DFT results

crystal & symmetry & theory & remark & result \\
\hline
Y$_{2}$Ti$_{2}$O$_{5}$Se$_{2}$ & I4/mmm, No. 139 & r2SCAN & - & volume of the unit cell 347.2 Å³; number of formula units Z 2 \\
BaSrHf2O6 & Amm2 & LDA & - & cell volume 273.6 Å³; number of formula units Z 2; volume per atom 13.68 Å³ \\
Li2FeCoP2 & P-4m2 & PBE & - & cell volume (Z = 1) 78.75 Å³; volume per atom 13.13 Å³ \\
BaSrCrTaO6 & F-43m & r2SCAN & not the ground state & unit cell volume 507.3 Å³; number of atoms in the cell 40 \\
BaSe & R3m & PBEsol & - & volume of the unit cell (hexagonal axes, 12 atoms) 420.7 Å³ \\
CdGaAsS & Pmm2, No. 25 & r2SCAN & - & volume of the unit cell 287.6 Å³; number of formula units Z 3 \\
LuHf$_{3}$NiRh$_{3}$Bi$_{4}$ & R3m, No. 160 & r²SCAN+rVV10 & - & cell volume (hexagonal axes) 768.6 Å³; number of formula units Z 3; volume per atom 21.35 Å³ \\
RbAu2 & Fd-3m & PBE & - & volume of the unit cell 596.2 Å³; number of formula units Z 8; volume per atom 24.84 Å³ \\
TiH$_{2}$Cl$_{3}$ & P6$_{3}$/mmc, No. 194 & r²SCAN+U+rVV10 & - & unit cell volume (12 atoms) 247.3 Å³; volume per atom 20.61 Å³ \\
MoWCoNi2Si4 & Cm & HSE06 & - & unit cell volume 247.7 Å³; number of atoms in the cell 18 \\
hafnium tin sulfide HfSnS$_{4}$ & Pmc2$_{1}$, No. 26 & HSE06+D3 & - & volume of the unit cell 280.7 Å³; number of formula units Z 2; volume per atom 23.39 Å³ \\
Ca$_{3}$SnV$_{4}$(PO$_{4}$)$_{8}$ & Cm, No. 8 & r²SCAN+U & - & unit cell volume 1167 Å³; number of atoms in the cell 96 \\